[vdW-DF2] rock-salt YP in Fm-3m: cell volume V = 193.6 Å³, number of formula units Z = 4
[hybrid DFT (HSE06)] O6 Ti1 Zr2 in P42/mnm: cell volume (18 atoms) = 214.1 Å³, volume per atom = 11.89 Å³